Computed values

Pb4STe3 (C2/m) was studied in r2SCAN, where its V/N equals 32.6 Å^3/atom.
Within r2SCAN, CaPd$_{6}$Ga$_{12}$ (R$\bar{3}$m, No. 166) is found to have an unscreened free-electron (Drude) plasma energy of 2.85 eV, a minimum principal-axis bare plasma energy ħω_p,min of 2.78 eV, a lowest volume plasmon energy E$_{p}$ of 14.52 eV, a quasi-static Q$_{LSPR}$ (−ε$_{1}$/ε$_{2}$) at 633 nm of 0.24, a solar absorptivity of the opaque material of 35 % and a fraction of daylight transmitted by a 10-nm-thick film of 15 %.
La$_{3}$Ni$_{8}$Zn$_{3}$ (Immm, No. 71) was studied in r2SCAN, where its real permittivity ε′ at 633 nm equals -1.0 and its ε$_{2}$ at 633 nm equals 23.
Y$_{2}$O$_{2}$(SeO$_{4}$) (I4$_{1}$/acd, No. 142) was studied in r2SCAN, where its percent change in lattice parameter a per 1% change in volume equals 0.36 and its % change in c per 1% change in cell volume equals 0.28.